Calculated properties

Q: What does r²SCAN give for thortveitite-type Cd<sub>2</sub>V<sub>2</sub>O<sub>7</sub>?
A: The nearest-neighbour bond length d(V–O) is 1.70 angstrom and the nearest-neighbour bond length d(Cd–O) is 2.24 angstrom.

Q: What does PBEsol give for the (10-17) surface of HfTi2Nb4Mo (R-3m)?
A: The surface energy σ is 2.3 J/m2.

Task: estimate the r²SCAN result for LiMgZrAu (F-43m).
Answer: ΔE<sub>f</sub> -0.4 eV per atom

Q: What does r2SCAN shifted to the HSE06 gap give for K<sub>4</sub>AgPu<sub>3</sub>O<sub>12</sub> (Im-3m)?
A: The linear absorption coefficient (direct transitions, 589 nm) is 0.00 per μm and the ideal solar cell efficiency for a 0.5 μm thick absorber with direct absorption only is 14.9 %.

Q: What does LDA give for ordered TaNiAl<sub>0.5</sub>In<sub>0.5</sub> (P-4m2) (in the Ta<sub>2</sub>Pt<sub>2</sub>AlIn lattice)?
A: The incompressibility is 85 GPa.

Task: estimate the r²SCAN result for SrFeNb<sub>2</sub>N<sub>4</sub> (Cmcm).
Answer: cell volume per atom 12 Å³ per atom

Q: What does Boltzmann equation in r2SCAN give for CaCoN (P4<sub>2</sub>/mmc)?
A: The mean phonon Γ/ω (r2SCAN, 300 K) is 1.0 %.

Task: estimate the HSE06 result for AgGaSeTe (Cc) (at 6 GPa).
Answer: cell volume per atom 25 Å³ per atom

Task: estimate the r²SCAN result for Sc<sub>3</sub>SeS<sub>2</sub> (Immm).
Answer: elastic constant C<sub>44</sub> 35.4 GPa, elastic constant C<sub>55</sub> 99.8 GPa and elastic constant C<sub>66</sub> 34.4 GPa

Task: estimate the r²SCAN result for MnRh2Al3 (P4/mmm).
Answer: cell volume per atom 13 Å³ per atom

Q: What does r2SCAN shifted to the HSE06 gap give for TbDyO2Se (P3m1)?
A: The RI at 589 nm (polarization ⊥ c) is 2.31 and the refractive index along the c axis at 589 nm is 2.34.

Task: estimate the r²SCAN result for InAl3Bi4 (Cm) (on the lattice of InAl3Sb4).
Answer: lowest zone-centre optic mode frequency (negative when imaginary) 17.39 1/cm